Calculated properties

With rMS-RPBEl, we obtain for Fe₂InB₂ in Cmmm (remark: not the ground state) a net magnetic moment of 2.72 μB per formula unit.

With PBE+U, we obtain for ferric antimonate (FeSbO₄) in Cm a total spin moment of 1.67 μB/formula unit.

With r2SCAN meta-GGA, we obtain for Ba₃InO in Pm3̄m (remark: the magnetic order is undecided) a total magnetic moment per formula unit of 0.00 μB.

Calculations on Ag₃As₂ in P3 with r²SCAN+rVV10 yield a total spin moment per formula unit of 0.00 μB.

With r2SCAN meta-GGA, we obtain for Nd₃Ni₃Bi₄ in I4̄3d (remark: 4f moments left out) a total magnetic moment per formula unit of 0.00 μB.

With r2SCAN meta-GGA, we obtain for LiTaO₂F₂ in Cmmm a magnetic moment of 0.00 μB per formula unit.

Calculations on Sr3GeO5 in P4/ncc with HSE06 hybrid DFT yield a magnetic moment of 0.00 μB per formula unit.

With r²SCAN+rVV10, we obtain for Ca₇Cd₂Se₃S₆ in P3̄m1 a M_tot per f.u. of 0.00 Bohr magnetons.

Calculations on BaPb₂Cl₆ in P31c with r²SCAN+rVV10 yield a net moment of 0.00 μB/formula unit.

With DFT (PBE), we obtain for Cs₂NaLuCl₆ double perovskite a magnetic moment of 0.00 μB per formula unit.

With r2SCAN meta-GGA, we obtain for Zr₂Cd in I4/mmm a net magnetic moment of 0.00 μB per formula unit.

With AM05, we obtain for Mn₂Rh₃Sb in P3̄m1 a total magnetic moment of 9.31 μB per formula unit.

With DFT (PBEsol), we obtain for BaIr₄B₄ in P4₂/n a total magnetic moment of 0.00 μB per formula unit.

Calculations on In2SnI4 in Cmmm with r²SCAN+rVV10 yield a magnetic moment per formula unit of 0.00 μB.

Calculations on Mg3Pt4In8 in Pm-3m with r²SCAN+rVV10 yield a net magnetic moment of 0.00 μB per formula unit.

With r²SCAN+D4, we obtain for ThTeF2 in Pmmn a net magnetic moment of 0.00 μB/formula unit.